With DFT (PBEsol), we obtain for Li4Al4Si3Ge (P-43m) a unit cell volume of 206.7 Å³ and a number of formula units Z of 1. With optB86b-vdW, we obtain for YTlSTe (R3m, #160) a conventional cell volume (hexagonal axes, Z = 3) of 359.1 Å³. Calculations on NaLu$_{5}$C$_{2}$O$_{4}$ (Cmmm, #65) with DFT (r2SCAN) yield a cell volume V (24 atoms) of 320.9 Å³. With DFT (PBEsol), we obtain for Cd4S2TeSe (I-42m) a conventional cell volume (16 atoms) of 445.0 Å³. Calculations on Cu$_{2}$La$_{2}$O$_{2}$SSe (P4mm, #99) with hybrid DFT (HSE06) yield a cell volume of 140.5 Å³ and a number of formula units Z of 1. With DFT (r2SCAN), we obtain for Zr$_{2}$BiSb$_{2}$ (P4/mbm, #127) a volume of the unit cell (10 atoms) of 247.2 Å³. With DFT (r2SCAN), we obtain for Mn$_{8}$CoNiPt$_{6}$ (Fmm2, #42) a unit cell volume (Z = 4) of 899.8 Å³. With DFT (r2SCAN), we obtain for CaYTiPt2 (I-4m2) a unit-cell volume of 229.6 Å³ and a number of formula units Z of 2.